{"compound": "Cu2LiAsS4", "space_group": "I-42m", "method": "r2SCAN shifted to the HSE06 gap", "theoretical energy difference ΔE (absorption onset minus band gap) [eV]": 0.11, "direct absorption edge (α = 10 μm⁻¹) [eV]": 2.17, "direct absorption coefficient at 589 nm [per μm]": 8.2, "ideal solar cell efficiency for a 0.5 μm thick absorber with direct absorption only [%]": 24.7}
{"compound": "BaBiBSe4", "space_group": "C2/m", "method": "r2SCAN+rVV10 shifted to the HSE06 gap", "theoretical energy difference ΔE (absorption onset minus band gap) [eV]": 0.48, "direct absorption edge (α = 10 μm⁻¹) [eV]": 2.63, "direct absorption coefficient at 589 nm [per μm]": 0.00, "ideal solar cell efficiency for a 0.5 μm thick absorber with direct absorption only [%]": 11.2}
{"compound": "C15H13N3O3", "space_group": "P-1", "method": "r2SCAN+rVV10 shifted to the HSE06 gap", "theoretical energy difference ΔE (absorption onset minus band gap) [eV]": 0.01, "direct absorption edge (α = 10 μm⁻¹) [eV]": 3.00, "direct absorption coefficient at 589 nm [per μm]": 0.00, "ideal solar cell efficiency for a 0.5 μm thick absorber with direct absorption only [%]": 8.9}
{"compound": "BiAg3Y2S6", "space_group": "C2/m", "method": "r2SCAN shifted to the HSE06 gap", "theoretical energy difference ΔE (absorption onset minus band gap) [eV]": 0.71, "direct absorption edge (α = 10 μm⁻¹) [eV]": 2.86, "direct absorption coefficient at 589 nm [per μm]": 0.00, "ideal solar cell efficiency for a 0.5 μm thick absorber with direct absorption only [%]": 8.1}
{"compound": "Pd2AuF11", "space_group": "Ibam", "method": "r2SCAN+rVV10 shifted to the HSE06 gap", "theoretical energy difference ΔE (absorption onset minus band gap) [eV]": 0.02, "direct absorption edge (α = 10 μm⁻¹) [eV]": 2.67, "direct absorption coefficient at 589 nm [per μm]": 0.00, "ideal solar cell efficiency for a 0.5 μm thick absorber with direct absorption only [%]": 11.5}
{"compound": "NbCu2KSe4", "space_group": "Ama2", "method": "r2SCAN+rVV10 shifted to the HSE06 gap", "theoretical energy difference ΔE (absorption onset minus band gap) [eV]": 0.23, "direct absorption edge (α = 10 μm⁻¹) [eV]": 2.79, "direct absorption coefficient at 589 nm [per μm]": 0.00, "ideal solar cell efficiency for a 0.5 μm thick absorber with direct absorption only [%]": 12.8}
{"compound": "VN3S2Br2", "space_group": "P-1", "method": "r2SCAN+rVV10 shifted to the HSE06 gap", "theoretical energy difference ΔE (absorption onset minus band gap) [eV]": 0.07, "direct absorption edge (α = 10 μm⁻¹) [eV]": 2.72, "direct absorption coefficient at 589 nm [per μm]": 4.0, "ideal solar cell efficiency for a 0.5 μm thick absorber with direct absorption only [%]": 28.1}
{"compound": "RuRaTeO6", "space_group": "P312", "method": "r2SCAN shifted to the HSE06 gap", "theoretical energy difference ΔE (absorption onset minus band gap) [eV]": 0.04, "direct absorption edge (α = 10 μm⁻¹) [eV]": 2.27, "direct absorption coefficient at 589 nm [per μm]": 0.00, "ideal solar cell efficiency for a 0.5 μm thick absorber with direct absorption only [%]": 16.2}
{"compound": "C34H30O8", "space_group": "P-1", "method": "r2SCAN+rVV10 shifted to the HSE06 gap", "theoretical energy difference ΔE (absorption onset minus band gap) [eV]": 0.00, "direct absorption edge (α = 10 μm⁻¹) [eV]": 2.90, "direct absorption coefficient at 589 nm [per μm]": 0.00, "ideal solar cell efficiency for a 0.5 μm thick absorber with direct absorption only [%]": 5.8}
{"compound": "Ca2AgCoN2", "space_group": "Pmmm", "method": "r2SCAN shifted to the HSE06 gap", "theoretical energy difference ΔE (absorption onset minus band gap) [eV]": 0.19, "direct absorption edge (α = 10 μm⁻¹) [eV]": 1.39, "direct absorption coefficient at 589 nm [per μm]": 20, "ideal solar cell efficiency for a 0.5 μm thick absorber with direct absorption only [%]": 28.3}
{"compound": "Ba2PmInS5", "space_group": "Cmc21", "method": "r2SCAN+rVV10 shifted to the HSE06 gap", "remark": "4f levels left out", "theoretical energy difference ΔE (absorption onset minus band gap) [eV]": 0.13, "direct absorption edge (α = 10 μm⁻¹) [eV]": 3.73, "direct absorption coefficient at 589 nm [per μm]": 0.00, "ideal solar cell efficiency for a 0.5 μm thick absorber with direct absorption only [%]": 8.3}
{"compound": "Co2TiHfSb2", "space_group": "Pm", "method": "r2SCAN shifted to the HSE06 gap", "theoretical energy difference ΔE (absorption onset minus band gap) [eV]": 0.57, "direct absorption edge (α = 10 μm⁻¹) [eV]": 2.15, "direct absorption coefficient at 589 nm [per μm]": 4.0, "ideal solar cell efficiency for a 0.5 μm thick absorber with direct absorption only [%]": 17.4}